Computed values

ilmenite CdTiO3 in R-3, No. 148 was studied in r2SCAN with the gap of HSE06, with independent particles, where its maximum principal long-wavelength index of refraction equals 2.21 and its WDD single-effective-oscillator energy E_o equals 8.1 eV.